First-principles data

Crystal  Symmetry  Functional  Result  experiment
tetragonal copper sulfate  P-42c  hybrid DFT (HSE06)  sizes of the largest moments within atomic spheres (Cu) 0.78 μB  CuSO4 (Pnma): ordered moment = 0.83 μB (for Cu, 4.2 K)
Pb2Mn3(HPO4)2(PO4)2  P21/c  hybrid DFT (HSE06)  sizes of the largest moments within atomic spheres (Mn) 4.29 μB  -